Computed values

r2SCAN predicts that LaMo<sub>2</sub>O<sub>7</sub>F [P2/c] has a B<sub>0</sub> of 64 GPa.
PET-OMat-S (machine-learned potential) gives Zr<sub>3</sub>MoAu<sub>2</sub> [P4/mmm] a B<sub>0</sub> of 132 GPa.
LDA predicts that Cu2TeCl6 [R-3] has a B<sub>0</sub> of 24 GPa.
r2SCAN gives SrRuSn<sub>2</sub> [P2<sub>1</sub>/m] a B<sub>0</sub> of 72 GPa.
r2SCAN+rVV10 gives Li<sub>2</sub>BaMg<sub>2</sub>Si<sub>2</sub> [R-3m] a B<sub>0</sub> of 43 GPa.
r2SCAN gives Sc<sub>4</sub>NiPt<sub>2</sub> [R-3m] a B<sub>0</sub> of 116 GPa.
SevenNet-l3i5 (machine-learned potential) predicts that In<sub>2</sub>GaAlSb<sub>3</sub>P [Cm] has a B<sub>0</sub> of 44 GPa.
MACE-MPA-0 (machine-learned potential) predicts that Au3Cu [Pm-3m] has a B<sub>0</sub> of 134 GPa.
rev-vdW-DF2 gives GeGaPSe [P3m1] a B<sub>0</sub> of 33 GPa.
r2SCAN+U+rVV10 gives BiFe<sub>2</sub>Si<sub>2</sub>O<sub>9</sub> [P1] a B<sub>0</sub> of 68 GPa.
r2SCAN predicts that Y2Ni4Ge3Si [P-4m2] has a B<sub>0</sub> of 139 GPa.
r2SCAN gives W3Be4B4 [Immm] a B<sub>0</sub> of 267 GPa.